First-principles data

β-As₂Te₃ by BEEF-vdW -> unit cell volume (hexagonal axes, 15 atoms) 449.2 Å³, volume per atom 29.95 Å³
lanthanum indium antimonide (La₂InSb₄) (P-4m2, tetragonal) by r2SCAN+rVV10 -> volume of the unit cell (Z = 1) 214.9 Å³
Al2O3 (P21/c) by r²SCAN -> unit cell volume 190.7 Å³, number of formula units Z 4
NiGa₂ intermetallic (I4/mmm, tetragonal) by r2SCAN+rVV10 -> volume of the unit cell (Z = 4) 175.9 Å³